First-principles data

Ba4NiAgO8 (Cmmm), ε_[100] = -1%, uniaxial by r2SCAN meta-GGA → longest distance from Ba to its first shell of neighbours 2.894 Å, mean transverse strain 0.303 %
BaGa2Se4 (Cccm), ε_biax = +0.75% in the (010) plane by r2SCAN meta-GGA → longest distance from Ba to its first shell of neighbours 3.411 Å, strain normal to the (010) plane -0.605 %